DFT results

PET-OMat-S (machine-learned potential) gives La2CoAg (P4/mmm, No. 123) an energy per atom referenced to the P21/m structure of 53.32 meV atom⁻¹.